DFT results

| formula | symmetry | system | theory | δIS(⁵⁷Fe) [mm/s] |
|---|---|---|---|---|
| Fe₂ZrSi₂ | I4/mmm, no. 139 | element: Fe | r2SCAN, calibrated | 0.21 |